Q: What does DFT-r2SCAN give for Al4 Hf1 V2 (space group I4/mmm)?
A: The zz component of the Hf electric-field-gradient tensor in its principal axis system is 7.20 ×10²¹ V/m², the EFG asymmetry parameter η at the Hf site is 0.00, the magnitude of C<sub>Q</sub>(Hf) is 587 MHz, the highest zero-field quadrupole resonance frequency of the Hf nuclei is 126 MHz, the zz component of the V electric-field-gradient tensor in its principal axis system is -5.78 ×10²¹ V/m² and the EFG asymmetry parameter η at the V site is 0.00.

Task: estimate the r2SCAN+rVV10 result for Cl2 Cs1 Cu1 (space group R-3m).
Answer: zz component of the Cs electric-field-gradient tensor in its principal axis system 6.08 ×10²¹ V/m², EFG asymmetry parameter η at the Cs site 0.00, magnitude of C<sub>Q</sub>(Cs) 0.504 MHz, highest zero-field quadrupole resonance frequency of the Cs nuclei 0.108 MHz, zz component of the Cu electric-field-gradient tensor in its principal axis system -8.82 ×10²¹ V/m² and EFG asymmetry parameter η at the Cu site 0.00

Task: estimate the r2SCAN+rVV10 result for Co1 I1 Te1 (space group Pmmn).
Answer: zz component of the I electric-field-gradient tensor in its principal axis system -28.9 ×10²¹ V/m², EFG asymmetry parameter η at the I site 0.04, magnitude of C<sub>Q</sub>(I) 480 MHz and highest zero-field quadrupole resonance frequency of the I nuclei 144 MHz

Q: What does DFT-r2SCAN give for Ag3 Ca4 Zn1 (space group Pmm2)?
A: The zz component of the Zn electric-field-gradient tensor in its principal axis system is 3.21 ×10²¹ V/m², the EFG asymmetry parameter η at the Zn site is 0.34, the magnitude of C<sub>Q</sub>(Zn) is 9.47 MHz and the highest zero-field quadrupole resonance frequency of the Zn nuclei is 2.78 MHz.

Q: What does r2SCAN+rVV10 give for YAgTe2 (space group P-421m)?
A: The zz component of the Ag electric-field-gradient tensor in its principal axis system is 4.43 ×10²¹ V/m², the EFG asymmetry parameter η at the Ag site is 0.00, the zz component of the Y electric-field-gradient tensor in its principal axis system is -1.23 ×10²¹ V/m², the EFG asymmetry parameter η at the Y site is 0.63, the zz component of the Te electric-field-gradient tensor in its principal axis system is 12.4 ×10²¹ V/m² and the EFG asymmetry parameter η at the Te site is 0.87.

Task: estimate the r2SCAN+rVV10 result for 4H-CdBr<sub>2</sub>.
Answer: zz component of the Cd electric-field-gradient tensor in its principal axis system 0.75 ×10²¹ V/m² and EFG asymmetry parameter η at the Cd site 0.00

Task: estimate the DFT-r2SCAN result for Ta4Ga2N (space group Pbam).
Answer: zz component of the Ga electric-field-gradient tensor in its principal axis system -8.72 ×10²¹ V/m², EFG asymmetry parameter η at the Ga site 0.64, magnitude of C<sub>Q</sub>(Ga) 36.0 MHz, highest zero-field quadrupole resonance frequency of the Ga nuclei 19.2 MHz, zz component of the N electric-field-gradient tensor in its principal axis system 0.44 ×10²¹ V/m² and EFG asymmetry parameter η at the N site 0.98

Task: estimate the r2SCAN+rVV10 result for C<sub>16</sub>H<sub>14</sub>I<sub>2</sub>N<sub>2</sub> (space group P2<sub>1</sub>/c).
Answer: zz component of the N electric-field-gradient tensor in its principal axis system -8.84 ×10²¹ V/m², EFG asymmetry parameter η at the N site 0.26, magnitude of C<sub>Q</sub>(N) 4.37 MHz, highest zero-field quadrupole resonance frequency of the N nuclei 3.57 MHz, zz component of the I electric-field-gradient tensor in its principal axis system 111 ×10²¹ V/m² and EFG asymmetry parameter η at the I site 0.12

Task: estimate the DFT-r2SCAN result for Rh2IrInB (space group P4/mmm).
Answer: zz component of the In electric-field-gradient tensor in its principal axis system 1.69 ×10²¹ V/m², EFG asymmetry parameter η at the In site 0.00, magnitude of C<sub>Q</sub>(In) 31.5 MHz and highest zero-field quadrupole resonance frequency of the In nuclei 5.24 MHz

Q: What does r2SCAN+rVV10 give for 2H-MoSe2 (space group P63/mmc)?
A: The zz component of the Mo electric-field-gradient tensor in its principal axis system is -7.13 ×10²¹ V/m², the EFG asymmetry parameter η at the Mo site is 0.00, the magnitude of C<sub>Q</sub>(Mo) is 3.79 MHz, the highest zero-field quadrupole resonance frequency of the Mo nuclei is 1.14 MHz, the zz component of the Se electric-field-gradient tensor in its principal axis system is -10.7 ×10²¹ V/m² and the EFG asymmetry parameter η at the Se site is 0.00.

Q: What does DFT-r2SCAN give for ScZrPd3 (space group C2/m)?
A: The zz component of the Sc electric-field-gradient tensor in its principal axis system is 1.26 ×10²¹ V/m², the EFG asymmetry parameter η at the Sc site is 0.07, the magnitude of C<sub>Q</sub>(Sc) is 6.69 MHz, the highest zero-field quadrupole resonance frequency of the Sc nuclei is 1.43 MHz, the zz component of the Zr electric-field-gradient tensor in its principal axis system is 3.22 ×10²¹ V/m² and the EFG asymmetry parameter η at the Zr site is 0.18.

Q: What does DFT-r2SCAN give for Ag6 Mg1 Zn1 (space group P4/mmm)?
A: The zz component of the Mg electric-field-gradient tensor in its principal axis system is -0.07 ×10²¹ V/m², the EFG asymmetry parameter η at the Mg site is 0.00, the magnitude of C<sub>Q</sub>(Mg) is 0.315 MHz, the highest zero-field quadrupole resonance frequency of the Mg nuclei is 0.094 MHz, the zz component of the Zn electric-field-gradient tensor in its principal axis system is 0.13 ×10²¹ V/m² and the EFG asymmetry parameter η at the Zn site is 0.00.

Q: What does DFT-r2SCAN give for Al1 Cu3 Y4 (space group Pmm2)?
A: The zz component of the Al electric-field-gradient tensor in its principal axis system is 2.44 ×10²¹ V/m², the EFG asymmetry parameter η at the Al site is 0.04, the magnitude of C<sub>Q</sub>(Al) is 8.64 MHz and the highest zero-field quadrupole resonance frequency of the Al nuclei is 2.59 MHz.

Q: What does r2SCAN+rVV10 give for Cl7 S1 Sb3 (space group Cm)?
A: The zz component of the S electric-field-gradient tensor in its principal axis system is -6.12 ×10²¹ V/m², the EFG asymmetry parameter η at the S site is 0.82, the magnitude of C<sub>Q</sub>(S) is 10.3 MHz and the highest zero-field quadrupole resonance frequency of the S nuclei is 5.68 MHz.

Task: estimate the DFT-r2SCAN result for LiN3 (space group C2/m).
Answer: zz component of the Li electric-field-gradient tensor in its principal axis system 0.04 ×10²¹ V/m², EFG asymmetry parameter η at the Li site 0.53, magnitude of C<sub>Q</sub>(Li) 0.039 MHz and highest zero-field quadrupole resonance frequency of the Li nuclei 0.020 MHz

Task: estimate the DFT-r2SCAN result for Ag2ZnF5 (space group Cmcm).
Answer: zz component of the Ag electric-field-gradient tensor in its principal axis system 7.12 ×10²¹ V/m², EFG asymmetry parameter η at the Ag site 0.81, zz component of the Zn electric-field-gradient tensor in its principal axis system 6.59 ×10²¹ V/m², EFG asymmetry parameter η at the Zn site 0.31, magnitude of C<sub>Q</sub>(Zn) 19.4 MHz and highest zero-field quadrupole resonance frequency of the Zn nuclei 5.73 MHz